Simulation summary

| Compound | Symmetry | Case | Functional | Specific surface energy [J m⁻²] |
|---|---|---|---|---|
| Mg2Ta2O7 | P-1 | (100) slab, top layer Mg, then O | r2SCAN | 0.99 |
| double perovskite Ca3WO6 | - | (111) slab | r2SCAN | 1.20 |